First-principles data

At the HISS level, Ag₂S₃ (100) (Fdd2, no. 43) (15.0 Å film) shows an E_vac − E_VBM of 6.2 eV. According to DFT (PBEsol), TaV₂N (001) (C2/m, no. 12) (11.3 Å film) has a specific surface energy of 3.8 J m⁻². According to r2SCAN+rVV10, 85.2Al₂O₃-14.8SiO₂ glass (mol%) (remark: a learned potential made the glass) has a harmonic specific heat at 500 K of 1.01 J g⁻¹ K⁻¹ and a harmonic specific heat at 600 K of 1.07 J g⁻¹ K⁻¹. According to r2SCAN+rVV10, ZnSb₂Te (R3m, no. 160) has a layer strain upon isolation from the bulk of -0.5 %, an interlayer distance in the bulk crystal of 7.99 angstrom and a nearest atom-pair distance across the interlayer gap of 3.76 angstrom.